Simulation summary

SrAl2As2O7 (R32) was studied in r²SCAN, where its hole effective mass in the ab plane equals 25 m_0 and its m*h,∥c equals 3.7 m_0.
potassium indium double tungstate (P-3m1) was studied in r²SCAN, where its hole effective mass in the ab plane equals 3.3 m_0 and its m*h,∥c equals 4.5 m_0.
potassium tetrasilicate (P-1) was studied in r²SCAN, where its effective hole mass mh parallel to [1−10] equals 8.0 m_0 and its hole effective mass mh* at 29° from [100] equals 28 m_0.
CaIr2P2 (P3_221) was studied in r²SCAN, where its hole effective mass in the ab plane equals 1.1 m_0 and its m*h,∥c equals 0.57 m_0.
Rb2MgO2 (Ibam) was studied in r²SCAN, where its mh* (∥ b) equals 1.6 m_0, its m*h,∥c equals 2.7 m_0 and its effective mass of holes in the a direction equals 4.0 m_0.
La2MoO6 (C2/c) was studied in r²SCAN, where its m*h,∥c equals 1.1 m_0.
KMoO3(IO3) (P21/c) was studied in r²SCAN, where its hole mass 18° off the c-axis equals 4.3 m_0, its mh* (∥ b) equals 9.8 m_0 and its hole mass 18° off the bc-plane normal equals 10 m_0.
Within r²SCAN, Hg2SiF8 (C2/m) is found to have a m*h,∥c of 0.89 m_0 and a mh* normal to the bc plane of 42 m_0.
Within r²SCAN, Rb3IrF7 (Cm) is found to have a hole effective mass at 10° from [10−1] of 30 m_0, a mh* (∥ b) of 32 m_0 and a hole effective mass at 7° from [101] of 43 m_0.
Within r2SCAN+rVV10, Sc2Br2Cl (C2/m) is found to have a hole effective mass at 25° from [101] of 2.0 m_0, a mh* (∥ b) of 4.1 m_0 and a hole effective mass at 5° from [10−1] of 19 m_0.
Na4BeP2 (R-3m) was studied in r²SCAN, where its hole effective mass in the ab plane equals 1.4 m_0 and its m*h,∥c equals 2.6 m_0.
Within r²SCAN, Ca4ReN5 (I4) is found to have a hole effective mass in the ab plane of 5.0 m_0 and a m*h,∥c of 3.7 m_0.
Cs2SCl4 (I4/mmm) was studied in r2SCAN+rVV10, where its hole effective mass in the ab plane equals 25 m_0.
C32H30Ag2N4O8 (P-1) was studied in r2SCAN+rVV10, where its effective mass of holes in the a direction equals 2.9 m_0 and its hole effective mass perpendicular to the ab plane equals 27 m_0.
Within r²SCAN, NaCr3Se3 (P63/m) is found to have a hole effective mass in the ab plane of 27 m_0 and a m*h,∥c of 2.1 m_0.
Within r2SCAN+rVV10, Ca2SiSe4 (Ama2) is found to have an effective mass of holes in the a direction of 0.70 m_0, a mh* (∥ b) of 0.95 m_0 and a m*h,∥c of 2.8 m_0.
LaScO2S (P4mm) was studied in r²SCAN, where its hole effective mass in the ab plane equals 0.93 m_0 and its m*h,∥c equals 3.3 m_0.
Within r2SCAN+rVV10, Tl2TeSe4 (C2/m) is found to have a hole mass 2° off the c-axis of 0.21 m_0, a hole mass 2° off the bc-plane normal of 1.1 m_0 and a mh* (∥ b) of 1.8 m_0.
dilithium hexafluorozirconate (P2_1/c) was studied in r²SCAN, where its hole mass 6° off the bc-plane normal equals 5.0 m_0, its mh* (∥ b) equals 18 m_0 and its hole mass 6° off the c-axis equals 20 m_0.
Within r2SCAN+U, KFeTi2O6 (C2/c) is found to have a hole mass 6° off the bc-plane normal of 5.5 m_0, a mh* (∥ b) of 13 m_0 and a hole mass 6° off the c-axis of 20 m_0.
SrZrN2 (R-3m) was studied in r²SCAN, where its hole effective mass in the ab plane equals 0.44 m_0 and its m*h,∥c equals 1.1 m_0.
Within r2SCAN+rVV10, FrRb3H4 (I4/mmm) is found to have a hole effective mass in the ab plane of 0.72 m_0 and a m*h,∥c of 1.3 m_0.
C14H12CdO8S (P2/c) was studied in r2SCAN+rVV10, where its mh* (∥ b) equals 4.7 m_0.
SrCaOTe (P4/nmm) was studied in r²SCAN, where its hole effective mass in the ab plane equals 4.0 m_0 and its m*h,∥c equals 0.29 m_0.